DFT (r2SCAN) predicts that Mg3SiO4F2 (space group Pnma) has a shear modulus of 73.3 GPa, an elastic modulus (E) of 183 GPa, a lateral contraction ratio ν of 0.25, a ρ of 3.21 g/cm3, a bulk modulus of 122 GPa and a Ranganathan–Ostoja-Starzewski anisotropy index of 0.10. In the lab, it shows a density of 3.194 g/cm³ (fluor-norbergite, X-ray density).